Computed values

Formula; Space group; System; Functional; Volume [Å³/atom]
LiCu3ZrSe4; P-43m, No. 215; -; DFT (r2SCAN); 21.8
CaMgCu2Al2; P-3m1, No. 164; -; DFT (r2SCAN); 18.8
CaLa2Rh4As3; P-4m2, No. 115; -; DFT (r2SCAN); 19.6
MgSc2O4; Fd-3m, No. 227; -; hybrid DFT (HSE06); 11.9
AgAuHgSiSeTe3; P1; -; DFT-PBEsol; 28.7
TiCo5Al4; P4/mmm; +3% uniaxial strain along [110]; SevenNet-l3i5 (machine-learned potential); 12.1
ordered Ga0.5Al0.5P; R3m, No. 160; -; DFT (r2SCAN); 20.4
AgAlSiTe4; I-4, No. 82; -; B1WC; 29.4
MnPd7As2; I4/mmm; -; DFT (r2SCAN); 16.0
CaLa3Pt3; R-3; -; DFT (r2SCAN); 28.6
PtWS4; R-3m, No. 166; -; rev-vdW-DF2; 19.2
Mg2Zn2S3Te; Amm2; -; DFT-PBEsol; 23.0